First-principles data

1. PtBa6Sb2N [P21/c]: r2SCAN+rVV10 net magnetic moment μ 0.09 μ_B/atom
2. Bi2MgBa2 [Ibam]: r2SCAN+rVV10 DOS effective mass md* of the conduction band 0.53 m_e, CB effective density of states at 300 K 9.8e+18 per cm³, splitting between the lowest and second-lowest conduction bands 0.03 eV, effective mass of holes 0.49 m_e, mdh* 0.70 m_e, Nv at 300 K 1.5e+19 per cm³
3. antifluorite Rh2As: r2SCAN ħω_max 33 meV
4. Ca2NCl [R-3m], electron carriers: HSE06 + SOC max. power factor/τ (T = 300 K) 11 ×10¹⁰ W/(m K² s), max. power factor/τ (T = 600 K) 31 ×10¹⁰ W/(m K² s), max. power factor/τ (T = 900 K) 56 ×10¹⁰ W/(m K² s)